We ran r²SCAN on AsMg₂N₃ (Cmc2₁) and found that its rms displacement along one axis at 298 K (Mg) is 0.075 Å, its rms displacement along one axis at 298 K (As) is 0.055 Å and its rms displacement along one axis at 298 K (N) is 0.071 Å. When Rh7Sn3B2 (Cmmm) is calculated with r²SCAN, the unscreened plasma energy of free electrons is 2.16 eV, the least unscreened plasma energy over polarisations is 1.48 eV, the lowest plasmon is 15.17 eV, the plasmonic quality −ε1/ε2 at 633 nm is 0.12, the sunlight absorbed by an opaque piece is 43 % and the daylight through a 10 nm film is 22 %. We ran r2SCAN+rVV10 on Al₂CuRbTe₄ (Ama2) and found that its net moment is 0.00 μB/atom. We ran r2SCAN with HSE06 band edges on an As vacancy defect (VAs) in AsCuSr (P6₃/mmc) (under the most favorable growth conditions for the defect) (remark: further charges may be stable) and found that its formation energy with Fermi level in mid gap is 2.49 eV.